Calculated properties

Task: estimate the DFT (r2SCAN) result for Ni₂MgH₃ (Cmce, No. 64).
Answer: magnitude of e²qQ/h at the Ni site 6.76 MHz and highest nuclear quadrupole resonance frequency of nickel 3.41 MHz

Q: What does DFT (r2SCAN) give for KGa(SeO4)2 (C2/m)?
A: The magnitude of e²qQ/h at the Ga site is 6.71 MHz, the highest nuclear quadrupole resonance frequency of gallium is 3.74 MHz, the main component Vzz of the EFG tensor at Se is -6.18 ×10²¹ V/m² and the quadrupole asymmetry parameter for selenium is 0.31.

Q: What does r²SCAN+rVV10 give for SbSe₆IF₆ (P2/c, No. 13)?
A: The magnitude of e²qQ/h at the I site is 2351 MHz and the highest nuclear quadrupole resonance frequency of iodine is 705 MHz.

Q: What does DFT (r2SCAN) give for MoW₄Ta (P2₁/m, No. 11)?
A: The magnitude of e²qQ/h at the Mo site is 0.595 MHz and the highest nuclear quadrupole resonance frequency of molybdenum is 0.178 MHz.

Task: estimate the r²SCAN+rVV10 result for BiInY₂ (Cmcm, No. 63).
Answer: magnitude of e²qQ/h at the Bi site 100 MHz and highest nuclear quadrupole resonance frequency of bismuth 16.6 MHz

Q: What does DFT (r2SCAN) give for PdCaAs₂ (Cmcm, No. 63)?
A: The magnitude of e²qQ/h at the As site is 120 MHz and the highest nuclear quadrupole resonance frequency of arsenic is 61.5 MHz.

Task: estimate the DFT (r2SCAN) result for Pt₅NiCr₂ (Pbam, No. 55).
Answer: magnitude of e²qQ/h at the Ni site 10.9 MHz and highest nuclear quadrupole resonance frequency of nickel 5.46 MHz

Task: estimate the r²SCAN+U result for VCrMgO₄ (Imma, No. 74).
Answer: magnitude of e²qQ/h at the Cr site 4.13 MHz, highest nuclear quadrupole resonance frequency of chromium 2.21 MHz, main component Vzz of the EFG tensor at V 7.14 ×10²¹ V/m², quadrupole asymmetry parameter for vanadium 0.99, magnitude of e²qQ/h at the V site 8.98 MHz and highest nuclear quadrupole resonance frequency of vanadium 1.72 MHz

Task: estimate the DFT (r2SCAN) result for Al₂Rh₃Mn (P-3m1, No. 164).
Answer: magnitude of e²qQ/h at the Al site 0.778 MHz and highest nuclear quadrupole resonance frequency of aluminum 0.234 MHz

Task: estimate the r²SCAN+rVV10 result for ScMgKCl₆ (P-31c, No. 163).
Answer: magnitude of e²qQ/h at the Mg site 0.100 MHz, highest nuclear quadrupole resonance frequency of magnesium 0.030 MHz, main component Vzz of the EFG tensor at Sc 0.014 ×10²¹ V/m², quadrupole asymmetry parameter for scandium 0.00, magnitude of e²qQ/h at the Sc site 0.073 MHz and highest nuclear quadrupole resonance frequency of scandium 0.016 MHz

Task: estimate the r²SCAN+U result for CoCu₂O₃ (Pmmn, No. 59).
Answer: magnitude of e²qQ/h at the Co site 83.4 MHz and highest nuclear quadrupole resonance frequency of cobalt 17.8 MHz

Q: What does DFT (r2SCAN) give for Sc2MgFe (P4/mmm)?
A: The magnitude of e²qQ/h at the Mg site is 2.22 MHz, the highest nuclear quadrupole resonance frequency of magnesium is 0.665 MHz, the main component Vzz of the EFG tensor at Fe is 2.38 ×10²¹ V/m² and the quadrupole asymmetry parameter for iron is 0.00.